Computed values

At the r2SCAN+rVV10 with HSE06 band edges level, the CsCl-type LiTl(100)/hexagonal ZnO(112̄0) interface (remark: this method failed a lab check: a barrier's change between two metals on one substrate) shows an electron Schottky barrier of -0.17 eV and a hole Schottky barrier of 2.69 eV. At the r2SCAN+rVV10 with HSE06 band edges level, the tetragonal NbP(103)/cubic C(100) interface (remark: this method failed a lab check: a barrier's change between two metals on one substrate) shows an electron Schottky barrier of 4.30 eV and a hole Schottky barrier of 1.01 eV. At the r2SCAN+rVV10 with HSE06 band edges level, Fm-3m NbN(100) on Fm-3m Rb2Te(111), fit 2 (remark: this method failed a lab check: a barrier's change between two metals on one substrate) shows an electron Schottky barrier of 0.656 eV and a hole Schottky barrier of 1.86 eV. At the r2SCAN with HSE06 band edges level, the Ga₂AsP(001)–ZrNi interface (remark: this method failed its lab check) shows an electron Schottky barrier of 0.87 eV and a hole Schottky barrier of 0.94 eV. According to r2SCAN with HSE06 band edges, the BP(001)–Cr₃Si interface (remark: this method failed a lab check: a barrier's change between two contacts on one III–V crystal; this method failed a lab check: a barrier's change between two nitrides or other such compounds on Si or Ge) has an electron Schottky barrier of 1.02 eV and a hole Schottky barrier of 0.93 eV. At the r2SCAN with hybrid band edges level, amorphous Ta0.8Nb0.2O2.5 on GaN (remark: a learned potential made the glass; this method failed a lab check: barrier for electrons) shows a conduction band discontinuity ΔEc (positive if higher in Ta₀.₈Nb₀.₂O₂.₅) of 1.157 eV. According to r2SCAN+rVV10 with HSE06 band edges, monolayer GaS on 1T-TaSe2 (remark: this method failed a lab check: a barrier's change between two contacts, against spectra) has an electron Schottky barrier of 1.41 eV and a hole Schottky barrier of 1.86 eV. According to hybrid DFT (HSE06), Sb substituting for Si at the WSi₂(110)/Si(111) interface (1.95×10¹⁴ cm⁻²) (remark: a nearly equal site gives another shift; an idealized interface; the same calculation in r2SCAN failed its lab check) has a barrier height for electrons (ΦB,n) of 0.06 eV and a p-type Schottky barrier height of 1.10 eV.